Computed values

Task: estimate the DFT-r2SCAN result for MoNiPt2 [Pmmn, no. 59].
Answer: field gradient Vzz (Mo) -1.49 ×10²¹ V/m², quadrupole coupling size (Mo) 0.794 MHz, highest NQR line (Mo) 0.229 MHz, field gradient Vzz (Ni) 1.24 ×10²¹ V/m² and field gradient's asymmetry (Ni) 0.65

Q: What does DFT-r2SCAN give for Ba2Zn4In3Ga [P-4m2, no. 115]?
A: The colour CIELAB (L*) is 78, the colour CIELAB (a*) is 2, the colour CIELAB (b*) is 0.00 and the colour CIELAB (C*) is 2.

Task: estimate the DFT-r2SCAN result for NbCuZn2 [Cmmm, no. 65].
Answer: lattice constant a 3.977 Å, lattice constant b 3.984 Å, lattice constant c 7.146 Å, density 8.425 g/cm³, mean distance to the nearest neighbour 2.601 Å and mean distance from Cu to its 12 nearest neighbours 2.625 Å

Q: What does DFT-r2SCAN give for Gd2PtAl4Ge2 [I4/mmm, no. 139]?
A: The states at Fermi level with spin-orbit coupling is 0.32 per eV per atom.